{"compound": "BaSb2", "space_group": "I4_1/amd", "method": "r²SCAN", "unit-cell volume [Å³]": 398.2, "number of formula units Z": 4, "volume per atom [Å³]": 33.19}
{"compound": "Co2InAlO6", "space_group": "P-1", "method": "r²SCAN+U", "unit-cell volume [Å³]": 217.6, "number of atoms in the cell": 20}